Simulation summary

Formula & Space group & Case & Method & WF [eV] \\
\hline
Ba2GaSnAs & P21/m & (10-1) slab, outermost layer Sn, subsurface Ba & r²SCAN+rVV10 & 2.97 \\
Ti2AlC MAX phase & - & (0001) slab, outermost layer Ti, subsurface C & r²SCAN & 4.73 \\
Sr2Ir4AlSi3 & P-4m2 & (101) surface, ending in 2 Sr over IrSi & r²SCAN & 1.89 \\
Sc2BiP & P63/mmc & (10-10) slab & r²SCAN+rVV10 & 4.55 \\